Calculations on KNaHfCl6 (P-31c) with r2SCAN+rVV10 shifted to the HSE06 gap yield a long-wavelength refractive index of 1.68, an electronic part of the relative permittivity (ε_el) of 2.83, a refractive index at 589 nm of 1.71, a long-wavelength birefringence of 0.003, a birefringence at 589 nm of 0.002 and a constringence of 34.